Simulation summary

Calculations on tetragonal Ba-Pt-Ga-Al compound Ba₂PtGaAl₂ [P4mm, no. 99] with r2SCAN meta-GGA yield a convex hull distance ΔE_hull of 65 meV atom⁻¹, a cohesion energy of 3.97 eV/atom, a density of states at the Fermi level of 0.41 per eV per atom, a γ_bare of 5.76 mJ/(mol K²), a mass per unit volume of 5.94 g cm⁻³ and a formation energy with SOC of -0.662 eV/atom. Calculations on monoclinic Zr-Ag-Ga compound Zr₂AgGa₃ [Cm, no. 8] with r2SCAN meta-GGA yield a convex hull distance ΔE_hull of 71 meV atom⁻¹, a cohesion energy of 4.30 eV/atom, a density of states at the Fermi level of 0.34 per eV per atom, a γ_bare of 4.86 mJ/(mol K²) and a mass per unit volume of 7.73 g cm⁻³. With r2SCAN meta-GGA, we obtain for trigonal Mg-Pd-Al compound Mg₂Pd₃Al [P3̄m1, no. 164] a convex hull distance ΔE_hull of 1 meV atom⁻¹, a cohesion energy of 4.02 eV/atom, a density of states at the Fermi level of 0.36 per eV per atom, a γ_bare of 5.10 mJ/(mol K²) and a mass per unit volume of 7.24 g cm⁻³. With r2SCAN meta-GGA, we obtain for Zr4C2SbSe [P-6m2] a convex hull distance ΔE_hull of 8 meV atom⁻¹, a cohesion energy of 6.53 eV/atom, a density of states at the Fermi level of 0.37 per eV per atom, a γ_bare of 7.04 mJ/(mol K²), a mass per unit volume of 7.08 g cm⁻³ and a formation energy with SOC of -1.146 eV/atom.